Simulation summary

La2Ni2In in Cmmm was studied in r²SCAN, where its mean Bader basin volume (La) equals 23.1 Å³, its mean Bader basin volume (Ni) equals 18.7 Å³ and its mean Bader basin volume (In) equals 32.1 Å³. Mn₄Fe in P2₁3 was studied in r²SCAN, where its theoretical band gap equals 0.00 eV. Mg₆PdSn₂ in P6̄2m was studied in r²SCAN, where its resistivity times mean free path along worst axis equals 25.5 ×10⁻¹⁶ Ω m². Within r²SCAN, TiFePdGa in F-43m is found to have a volume of 13.9 Å³/atom. Within r²SCAN, Cr₂Pt₆B in Fm3̄m is found to have a states at the Fermi level per eV per atom of its element (Cr 3d) of 1.44, a states at the Fermi level per eV per atom of its element (Pt 5d) of 0.68 and a states at the Fermi level per eV per atom of its element (B 2p) of 0.068. Within r²SCAN, YZrNbN₃ in P2₁/m is found to have a field gradient Vzz (Y) of -1.51 ×10²¹ V/m², a field gradient's asymmetry (Y) of 0.01, a field gradient Vzz (Zr) of 5.13 ×10²¹ V/m², a field gradient's asymmetry (Zr) of 0.61, a quadrupole coupling size (Zr) of 21.8 MHz and a highest NQR line (Zr) of 6.15 MHz. Within r2SCAN+rVV10 and r2SCAN, CaPO₃F·2H₂O in P1̄ is found to have a strongest Raman line of 3313 cm-1, a strongest Raman line percent of area of 22, a strongest Raman line efficiency of 45 ×10⁻⁹ per cm per sr, a total Raman efficiency of 200 ×10⁻⁹ per cm per sr and a mean electronic permittivity of 2.36. Within r2SCAN+rVV10 with HSE06 band edges, the Pt(001)/Sc₂O₃(110) interface is found to have an electron barrier of 3.21 eV. CdSe in P63mc was studied in HSE, where its theoretical least direct gap equals 1.55 eV, its theoretical band gap with spin-orbit coupling equals 1.41 eV and its theoretical least direct gap with spin-orbit coupling equals 1.41 eV. When CdSe (hexagonal, P63mc) is measured, the band gap is 1.7 eV. When CdSe (phase not stated) is measured, the band gap is 1.74 eV (bulk material). Within r2SCAN+rVV10, a-SiBOxNy (Si:B = 70:30, O:N = 57:43) (remark: a learned potential made the glass) is found to have a mean Born charge (B) of 2.04 e, a mean Born charge (N) of -2.08 e, a mean Born charge (O) of -1.78 e and a mean Born charge (Si) of 3.27 e. MnCoIrSn in F4̄3m was studied in r²SCAN, where its shear modulus equals 72.8 GPa, its Young's modulus equals 193 GPa, its Poisson ratio equals 0.33, its density equals 12 g/cm³, its hydrostatic bulk modulus equals 184 GPa and its universal anisotropy index equals 1.5. Ba₂ZnSe₃ in Pnma was studied in r2SCAN and r2SCAN+rVV10, where its highest polar longitudinal frequency equals 226 cm-1. LaPt₂Al₄ in Pnma was studied in r²SCAN, where its resistivity times mean free path along worst axis equals 38.2 ×10⁻¹⁶ Ω m². Within HSE06 with spin–orbit coupling, the AlN/GaN heterojunction, pseudomorphic on Al₀.₂₅Ga₀.₇₅N(0001) is found to have an electron barrier from the first layer into the second of -1.37 eV, a theoretical first layer's gap of 5.22 eV and a theoretical second layer's gap of 3.26 eV. As measured, the interface of AlN with GaN has a conduction band offset of 1.75 eV (in size, approximate value). BaAg₂Ga₃ in Cmcm was studied in r²SCAN, where its field gradient Vzz (Ba) equals -6.82 ×10²¹ V/m², its field gradient's asymmetry (Ba) equals 0.35, its quadrupole coupling size (Ba) equals 38.9 MHz, its highest NQR line (Ba) equals 19.9 MHz, its field gradient Vzz (Ag) equals 3.12 ×10²¹ V/m² and its field gradient's asymmetry (Ag) equals 0.62. Within GGA-PBEsol, Zr₂Mo₂SiC₃ in P6₃/mmc is found to have a formation energy of -0.59 eV/atom. MgMnS₂ in R3m was studied in r²SCAN, where its nearest neighbours (Mn–S) equals 2.42 Å and its nearest neighbours (Mg–S) equals 2.43 Å. P-type conduction in CaAl₂O₄ in P2₁/m was studied in HSE06 with spin–orbit coupling, where its highest power factor over relaxation time (300 K) equals 8.8 ×10¹⁰ W/(m K² s), its highest power factor over relaxation time (600 K) equals 17 ×10¹⁰ W/(m K² s) and its highest power factor over relaxation time (900 K) equals 31 ×10¹⁰ W/(m K² s). Ca₂Pt₈P in Amm2 was studied in r²SCAN, where its interband ε2 (0.5 eV) equals 83, its interband ε2 (0.75 eV) equals 52, its interband ε2 (1 eV) equals 46, its interband ε2 (1.25 eV) equals 38, its interband ε2 (1.5 eV) equals 32 and its interband ε2 (2 eV) equals 23. I4̄2d MgGeAs₂(100) on a P4̄m2 AlInP₂(001) [zincblende (100)] substrate, fit 4 was studied in r2SCAN+rVV10, where its shortest distance across equals 2.42 Å. A tellurium-for-antimony substitution in monoclinic AgSbS₂ in C2/c was studied in r2SCAN with HSE06 band edges, where its transition level above valence band (+1/-1) equals 1.14 eV and its transition level below conduction band (+1/-1) equals 0.99 eV. Within r²SCAN, SrPt₃Au₉ in C2/m is found to have a field gradient Vzz (Sr) of 2.59 ×10²¹ V/m², a field gradient's asymmetry (Sr) of 0.30, a quadrupole coupling size (Sr) of 19.1 MHz and a highest NQR line (Sr) of 3.17 MHz. A fluorine-for-selenium substitution in MgZnSe₂ in Cm (Wyckoff position 2a (0.68, 0, 0.55)) was studied in r2SCAN+rVV10 with HSE06 band edges, where its transition level above valence band (+1/-1) equals 2.34 eV and its transition level below conduction band (+1/-1) equals 0.66 eV. Rh₅Al in Cmmm was studied in r²SCAN, where its electrons per atom (filled shells, Rh 4d) equals 8.2, its band centre from the Fermi level (filled shells, Rh 4d) equals -2.88 eV, its electrons per atom (filled shells, Al 3p) equals 2.1 and its band centre from the Fermi level (filled shells, Al 3p) equals -4.02 eV. SrAgW₂O₈ in P1̄ was studied in r²SCAN, where its mean electron effective mass equals 3.60 m_e. Ca₂Rh₅ZnP₂ in P4/mbm was studied in r²SCAN, where its plasma frequency equals 2.95 eV, its rms Fermi velocity equals 4.50 ×10⁵ m/s, its resistivity times mean free path equals 26.7 ×10⁻¹⁶ Ω m², its lowest plasma frequency equals 1.84 eV, its highest plasma frequency equals 4.39 eV and its resistivity times mean free path along best axis equals 12.3 ×10⁻¹⁶ Ω m². Within r2SCAN with HSE06 band edges, an aluminum monovacancy in Sr₆Sc₂Al₄O₁₅ in C2 (4c (0.19, 0.04, 0.76)) (remark: further charges may be stable) is found to have an emission width at 300 K (electron capture at charge -2) of 0.78 eV. Within r2SCAN shifted to the HSE06 gap, PbAu₂S₄ in I4₁/a is found to have a theoretical onset above band gap of 0.42 eV, an onset of direct absorption at 10 per μm of 1.80 eV, a direct absorption at 589 nm of 13 per μm and an efficiency of an ideal solar cell 0.5 μm thick by direct absorption of 15.8 %. Within r²SCAN, VFe₂B₄(010) in Immm is found to have a work function of 4.24 eV. Ti₃Mn₂In in P4/mmm was studied in r²SCAN (remark: metallic, and in good metals electrons carry most of the heat), where its bulk over shear modulus equals 2.06, its longitudinal sound speed equals 6.08 km/s, its transverse sound speed equals 3.30 km/s, its mean sound speed equals 3.68 km/s, its Debye temperature equals 445 K and its minimum lattice thermal conductivity equals 1.2 W/(m K). C₁₆H₁₆CdO₁₀S in C2 was studied in r2SCAN+rVV10, where its field gradient Vzz (Cd) equals 8.60 ×10²¹ V/m², its field gradient's asymmetry (Cd) equals 0.13, its field gradient Vzz (S) equals -0.75 ×10²¹ V/m², its field gradient's asymmetry (S) equals 0.86, its quadrupole coupling size (S) equals 1.25 MHz and its highest NQR line (S) equals 0.700 MHz. Within r2SCAN+rVV10 with HSE06 band edges, SnSe₂/Bi₂Se₃ bilayer (remark: this method failed a lab check: barrier for holes) is found to have a hole barrier from the lower sheet into the upper of 0.174 eV.